Calculated properties

At the DFT-PBEsol level, PtNiCu₃ (space group R3m, No. 160) shows a volume of the unit cell (hexagonal axes, 15 atoms) of 181.9 Å³.